TiMo2Se6 [P3m1] by GFN1-xTB (tight binding) (remark: doubtful: it relaxed to a cell whose proportions differ from the given one's by over 8%) → cell volume V 178.8 Å³, number of formula units Z 1
SrPd3CuB [P6/mmm] by r²SCAN → cell volume V (Z = 2) 192.7 Å³
rock-salt CaS [Fm-3m] by PET-OMAD-S+D3(BJ) (machine-learned potential) → cell volume V (8 atoms) 171.5 Å³
SnGe5Si2 [R3m] by PET-OMat-S (machine-learned potential) → cell volume V (hexagonal axes) 586.8 Å³, number of formula units Z 3
ordered YSb0.5P0.5 [P4/mmm] by GGA-PBEsol → cell volume V 101.7 Å³, number of atoms in the cell 4
BaSnHf2O6 [Pmm2] by GGA-PBE → cell volume V (Z = 1) 146.5 Å³
Na2MnGeO4 [Pc] by r²SCAN+U → cell volume V (Z = 2) 221.8 Å³, volume per atom 13.86 Å³
ordered Si0.5Ge0.5C [Cm] by GGA-PBEsol → cell volume V (24 atoms) 266.2 Å³